Calculated properties

Experimentally, BP (F-43m) has a cohesive energy of 5.04 eV per atom (heats of formation). Experimentally, BP (cubic, F-43m) has a density of 2.97 g/cm³ (theoretical density).
Task: estimate the DFT-r2SCAN result for rhombohedral BP (space group R3m).
Answer: density ρ 2.97 g cm⁻³, energy relative to competing phases 7 meV/atom and cohesive energy (E_coh) 5.27 eV atom⁻¹

Q: What does RPBE against the same mixture give for trigonal B3K3N3Na (space group P3) (compare: mixture)?
A: The RPBE energy relative to the mixture of competing phases is 40 meV/atom.

Task: estimate the r2SCAN+rVV10 result for tetragonal AlLiSb2Sr (space group I-4m2).
Answer: average volume per atom 26.2 Å³ per atom

Task: estimate the r2SCAN+rVV10 result for La4P3Se (space group Pm-3m).
Answer: minimum optical phonon frequency at q = 0 87 cm^-1 and ω_max(Γ) without LO-TO splitting 230 cm^-1

Q: What does a learned potential, which relaxed it where DFT didn't give for FeAsO4 (space group I41md)?
A: The MLIP-relaxed volume is 9.61 Å³ per atom, the MLFF formation energy at the MLFF-optimized geometry is -1.531 eV atom⁻¹ and the energy above hull (E_hull) from relaxation with only a machine learning interatomic potential is 52 meV/atom.

Q: What does DFT-PBEsol give for tetragonal Ni2P2Sr (space group I4/mmm)?
A: The electron-phonon resistivity at 300 K is 32.8 uOhm cm.

Task: estimate the SCAN result for T2-Al2C2Mg (space group P-3m1) (-0.8% biaxial strain in the (11-20) plane).
Answer: calculated direct band gap 3.329 eV

Q: What does DFT-PBE give for BaAuP (space group P63/mmc)?
A: The net spin moment is 0.00 μB/atom.

Q: What does HSE06, of the electrons alone, at long wavelengths give for monoclinic CsO3P (space group P21/c)?
A: The Δn is 0.006 and the index of refraction is 1.522.

Q: What does r2SCAN+rVV10 give for orthorhombic CoCsO6Ti2 (space group Immm)?
A: The net spin moment is 0.00 μB/atom.

Task: estimate the PBE+D3(BJ) result for a free-standing 2D crystal of HfSeTe (two layers, parallel, Te over Hf).
Answer: density of states within about 0.2 eV of the Fermi energy 0.216 states/eV per atom and interlayer binding energy of the bilayer 0.389 J/m2

Q: What does DFT-r2SCAN give for the (11-20) surface of trigonal CNbV (space group P3m1) (4.5 Å film)?
A: The γ_surf is 3.22 J/m2.

Experiment gives O2Sn (rutile, P42/mnm) an electronic permittivity of 3.9.
Task: estimate the DFT-r2SCAN result for monoclinic O2Sn (space group C2/m).
Answer: electronic contribution to the dielectric constant 3.90

Task: estimate the DFT-r2SCAN result for hexagonal IrMnSi (space group P-62m).
Answer: density ρ 10.85 g cm⁻³, energy relative to competing phases 28 meV/atom, cohesive energy (E_coh) 5.69 eV atom⁻¹ and DOS at the Fermi level 0.25 per eV per atom

Task: estimate the DFT-r2SCAN result for orthorhombic AsCaNa (space group Pnma).
Answer: average volume per atom 26.4 Å³ per atom

Q: What does VASP (PBEsol) give for GaSb, doped with 10^19.2 cm⁻³ Be, grown at 700 °C with anion share 0.8 and 10^−1 bar of hydrogen, annealed at 400 °C?
A: The log₁₀(p/cm⁻³) is 19.46, the acceptor binding energy is 0.0100 eV, the log₁₀ solid solubility (cm⁻³) is 20.50 and the supersaturation (μ − μ_sat) is -0.572 eV.